Simulation summary

CrNi2Ga2 in Cmcm, No. 63; DFT (r2SCAN); formation enthalpy: -0.27 eV per atom
Ca2SnO4 in Pbam, No. 55, Sn self-interstitial (Sn_i), Δμ at the growth limit of lowest defect ΔHf; r2SCAN with HSE06 band edges (remark: further charges may be stable); defect formation energy at the valence band maximum (q = -2): 13.88 eV
Be2In2Si2O7 in Pc, No. 7; hybrid DFT (HSE06); theoretical direct band gap: 3.37 eV; bandgap calculated with spin–orbit coupling (SOC): 2.93 eV
CaPtAs2O8 in C2/m, No. 12, (001) plane strained biaxially by -1%; hybrid DFT (HSE06); volume: 13.0 A^3/atom